DFT results

## Ce1 O4 Th1 (No. 166)
r²SCAN+rVV10 results
M_tot: 0.00 μB per formula unit

## Cu8 O40 Ru1 Ti15 (No. 1)
HSE06 results
remark: the magnetic order is undecided
net magnetic moment: 2.00 μB/formula unit

## LiAl4BO8 (F-43m)
r2SCAN results
net magnetic moment: 0.00 μB per formula unit

## Co5 Fe1 (No. 164)
PBEsol results
magnetic moment: 11.08 μB/formula unit